Ga₅Ru₆Ti (space group Cmmm, #65) by r²SCAN => dip position in the reflection spectrum 670 nm, R at the reflectance dip 35 %
Ga₃ZnCa₃ (space group C2/m, #12) by r²SCAN => dip position in the reflection spectrum 440 nm, R at the reflectance dip 46 %
Y₃PSe₂ (space group Immm, #71) by r²SCAN => dip position in the reflection spectrum 540 nm, R at the reflectance dip 9 %
PtNiMo₂ (space group Pmmn, #59) by r²SCAN => dip position in the reflection spectrum 620 nm, R at the reflectance dip 59 %
Ni₄ScBaP₄ (space group P4/mmm, #123) by r²SCAN => dip position in the reflection spectrum 610 nm, R at the reflectance dip 33 %
CuBaSe₂ (space group P4/nmm, #129) by r²SCAN+rVV10 => dip position in the reflection spectrum 520 nm, R at the reflectance dip 12 %
NiSn2 (space group Fm-3m) by r²SCAN => dip position in the reflection spectrum 410 nm, R at the reflectance dip 48 %
CuBaP (space group P6̄m2, #187) by r²SCAN => dip position in the reflection spectrum 410 nm, R at the reflectance dip 32 %
AgY₂Te (space group Cmcm, #63) by r²SCAN+rVV10 => dip position in the reflection spectrum 440 nm, R at the reflectance dip 26 %
VZrS₄ (space group C2/m, #12) by r²SCAN+rVV10 => dip position in the reflection spectrum 420 nm, R at the reflectance dip 29 %
Co4AlSe8 (space group F-43m) by r²SCAN => dip position in the reflection spectrum 440 nm, R at the reflectance dip 32 %
Y₄BTe₃ (space group Cmmm, #65) by r²SCAN+rVV10 => dip position in the reflection spectrum 570 nm, R at the reflectance dip 24 %